First-principles data

Q: What does HSE06+D3(BJ) give for VWS2Se2 (P-3m1)?
A: The volume of the unit cell (12 atoms) is 211.4 Å³.

Q: What does SevenNet-l3i5 (machine-learned potential) give for GeTi₂O₆ (C222)?
A: The volume of the unit cell (Z = 2) is 346.0 Å³.

Q: What does HSE06 give for AuInS₂ (gold indium sulfide) (P4̄m2)?
A: The volume of the unit cell (4 atoms) is 96.42 Å³.

Task: estimate the PET-OMat-S (machine-learned potential) result for BaB₂GeO₆ (R3̄).
Answer: volume of the unit cell (hexagonal axes) 365.7 Å³ and number of atoms in the cell 30

Q: What does OFR2 give for Sr2H2O2ClBr (P3m1)?
A: The volume of the unit cell (8 atoms) is 150.3 Å³.

Q: What does LDA give for Ge (I4/mmm)?
A: The volume of the unit cell (8 atoms) is 189.0 Å³ and the volume per atom is 23.63 Å³.

Q: What does PBEsol give for intermetallic Zr₃Sc₃Sn₂ (Fmmm)?
A: The volume of the unit cell is 688.7 Å³ and the number of atoms in the cell is 32.

Task: estimate the PET-OMAD-S (machine-learned potential) result for scrutinyite-type SnO₂.
Answer: volume of the unit cell 143.1 Å³ and number of atoms in the cell 12

Task: estimate the r2SCAN result for Sr₄Zr₃Ti₃O₁₆ (strontium zirconium titanium oxide) (I4̄m2).
Answer: volume of the unit cell 671.3 Å³, number of formula units Z 2 and volume per atom 12.91 Å³

Task: estimate the PBEsol result for GaVS4 (Cmmm).
Answer: volume of the unit cell (12 atoms) 219.6 Å³

Q: What does r2SCAN+rVV10 give for intermetallic YFe₂ (P3̄m1)?
A: The volume of the unit cell is 54.81 Å³ and the number of atoms in the cell is 3.

Task: estimate the PBEsol result for Mg₆SSeTe₄ (P3m1).
Answer: volume of the unit cell 361.6 Å³ and number of formula units Z 1